DFT results

At the r2SCAN level, Pt8Te in I4/mmm shows a resistivity times mean free path along worst axis of 10.5 ×10⁻¹⁶ Ω m².
According to r²SCAN with spin–orbit coupling, holes in Mg4ZrN4 in P-1 has a Seebeck coefficient at 900 K (doping 1e+18 per cm³) of 793 μV/K, a Seebeck coefficient at 900 K (doping 1e+19 per cm³) of 595 μV/K, a Seebeck coefficient at 900 K (doping 1e+20 per cm³) of 397 μV/K and a Seebeck coefficient at 900 K (doping 1e+21 per cm³) of 201 μV/K.
At the HSE06 level, Sc4RhCu3 in P4/mmm shows an energy of formation of -0.51 eV/atom.
At the r²SCAN+U level, Tl4PaNp3O12 in R-3 shows an other spins edge below the valence band top of 0.66 eV and an other spins edge above the conduction band bottom of 0.49 eV.
According to r²SCAN+rVV10, C16H10Cl4O6Zn in P-1 has an energy above hull of 284 meV/atom, a cohesive energy of 5.00 eV/atom and a density of 1.94 g/cm³.
According to r²SCAN+U shifted to the HSE06 gap, BiFe2SnO6 in P1 has a calculated onset above band gap of 1.48 eV, an onset of direct absorption at 10 per μm of 3.32 eV, a direct absorption at 589 nm of 0.00 per μm and an efficiency of an ideal solar cell 0.5 μm thick by direct absorption of 3.0 %.
According to r2SCAN, Rb2Na2CmO4 in C2/m has a quadrupole coupling size (Na) of 4.43 MHz and a highest NQR line (Na) of 2.55 MHz.
According to r²SCAN with spin–orbit coupling, HfAl4C4 in P-3m1 (remark: The undoped crystal's own electrons and holes change the coefficient by 10 μV/K or more up to 10²¹ per cm³ at 300 K, up to 10²¹ at 600 K and up to 10²¹ at 900 K, and the second set's often at heavier doping and lower temperature too. Those values, of which some even have their sign reversed, hang on the overlap, and on giving electrons and holes the same relaxation time. r2SCAN can close a real gap) has a undoped Seebeck coefficient (300 K) of 1 μV/K and a undoped Seebeck coefficient (600 K) of 0 μV/K.